{"formula": "Ag₂MgSrZn₂", "sg": "P3̄m1, no. 164", "xc": "HISS", "unit-cell volume (Z = 1) [Å³]": 134.7}
{"formula": "Gd₃PbPt₂Y₂", "sg": "I4̄2m, no. 121", "xc": "r²SCAN", "unit-cell volume (Z = 4) [Å³]": 855.7}
{"formula": "ordered Al₀.₇₅In₀.₂₅", "sg": "I4/mmm, no. 139", "xc": "PBEsol", "unit-cell volume [Å³]": 151.4, "number of atoms in the cell": 8, "volume per atom [Å³]": 18.92}
{"formula": "AlBNNi", "sg": "P4/nmm, no. 129", "xc": "r²SCAN", "unit-cell volume [Å³]": 74.00, "number of atoms in the cell": 8, "volume per atom [Å³]": 9.250}
{"formula": "CoFe₃O₆", "sg": "R3̄, no. 148", "xc": "r²SCAN", "unit-cell volume (hexagonal axes) [Å³]": 577.8, "number of atoms in the cell": 60}
{"formula": "Mn2Ni3Ge2", "sg": "P-4m2", "xc": "r²SCAN", "unit-cell volume [Å³]": 91.49, "number of atoms in the cell": 7}
{"formula": "Zn2Si", "sg": "Fm-3m", "xc": "PET-MAD-S 1.6 (machine-learned potential)", "unit-cell volume [Å³]": 202.6, "number of formula units Z": 4}
{"formula": "CuLiO₂", "sg": "C2/m, no. 12", "xc": "MACE-MPA-0 (machine-learned potential)", "unit-cell volume [Å³]": 79.04, "number of atoms in the cell": 8}
{"formula": "Al₁₄La₅V₁₂", "sg": "P4̄m2, no. 115", "xc": "r²SCAN", "unit-cell volume [Å³]": 586.8, "number of formula units Z": 1, "volume per atom [Å³]": 18.93}
{"formula": "ordered K₀.₅Na₀.₅F", "sg": "R3̄m, no. 166", "xc": "PBEsol", "unit-cell volume (hexagonal axes, 12 atoms) [Å³]": 184.2}
{"formula": "Na3As-type lithium phosphide", "xc": "RPBE+D3", "unit-cell volume [Å³]": 112.7, "number of atoms in the cell": 8}
{"formula": "NbTaGa", "sg": "P63/mmc", "xc": "PBEsol", "unit-cell volume [Å³]": 98.99, "number of atoms in the cell": 6}
{"formula": "Ca₂O₆PSb", "sg": "Cmcm, no. 63", "xc": "PBEsol", "unit-cell volume (Z = 4) [Å³]": 603.4}
{"formula": "CCo₂RhZn", "sg": "P4/mmm, no. 123", "xc": "rSCAN", "remark": "doubtful", "unit-cell volume (Z = 1) [Å³]": 56.14}
{"formula": "CsCu2S2", "sg": "Imm2", "xc": "r²SCAN+rVV10", "unit-cell volume [Å³]": 221.9, "number of formula units Z": 2}
{"formula": "indium monoxide", "sg": "I4/mmm, no. 139", "xc": "rVV10", "unit-cell volume (Z = 4) [Å³]": 152.7, "volume per atom [Å³]": 19.09}
{"formula": "TiW7", "sg": "P4/mmm", "xc": "EAM (force field)", "unit-cell volume [Å³]": 128.4, "number of atoms in the cell": 8}
{"formula": "yttrium oxycyanamide", "sg": "P3̄m1, no. 164", "xc": "r²SCAN+rVV10", "unit-cell volume [Å³]": 96.60, "number of formula units Z": 1}
{"formula": "AsPdV", "sg": "P4/nmm, no. 129", "xc": "r²SCAN", "unit-cell volume [Å³]": 93.60, "number of formula units Z": 2, "volume per atom [Å³]": 15.60}
{"formula": "In2Fe2STe3", "sg": "P3m1", "xc": "rev-vdW-DF2", "unit-cell volume [Å³]": 227.3, "number of formula units Z": 1, "volume per atom [Å³]": 28.41}
{"formula": "FeO₅Sr₄", "sg": "Cmcm, no. 63", "xc": "r²SCAN+U", "unit-cell volume (Z = 4) [Å³]": 656.4}
{"formula": "Ag₂Cu₃Sr", "sg": "P6/mmm, no. 191", "xc": "vdW-DF-cx", "unit-cell volume (Z = 1) [Å³]": 107.1, "volume per atom [Å³]": 17.86}
{"formula": "HfMoNa₂O₆", "sg": "R3, no. 146", "xc": "PBEsol", "unit-cell volume (hexagonal axes) [Å³]": 357.3, "number of formula units Z": 3}
{"formula": "AgTaZn₂", "sg": "P4mm, no. 99", "xc": "PET-OMat-S (machine-learned potential)", "unit-cell volume [Å³]": 64.41, "number of formula units Z": 1}
{"formula": "Ba₂F₇Y", "sg": "P1̄, no. 2", "xc": "r²SCAN", "unit-cell volume [Å³]": 334.4, "number of formula units Z": 2}
{"formula": "HfSb₂Y₂Zr", "sg": "Immm, no. 71", "xc": "WC", "unit-cell volume [Å³]": 293.5, "number of formula units Z": 2}
{"formula": "CdO₃Zn₂", "sg": "Imm2, no. 44", "xc": "optB86b-vdW", "unit-cell volume [Å³]": 160.9, "number of formula units Z": 2}
{"formula": "Fe4CuAl5", "sg": "P4/mmm", "xc": "MACE-MPA-0 (machine-learned potential)", "unit-cell volume (10 atoms) [Å³]": 119.2}
{"formula": "Nb₃Zn", "sg": "Pm3̄n, no. 223", "xc": "SevenNet-0 (machine-learned potential)", "unit-cell volume [Å³]": 138.1, "number of formula units Z": 2, "volume per atom [Å³]": 17.26}
{"formula": "MgCO3", "sg": "P63/mmc", "xc": "r²SCAN+rVV10", "unit-cell volume [Å³]": 112.9, "number of atoms in the cell": 10}
{"formula": "Au₃In", "sg": "Pm3̄m, no. 221", "xc": "r²SCAN", "unit-cell volume [Å³]": 73.78, "number of formula units Z": 1}
{"formula": "Br₄Cl₂GaLa", "sg": "P2, no. 3", "xc": "HSE06", "unit-cell volume (Z = 1) [Å³]": 295.0}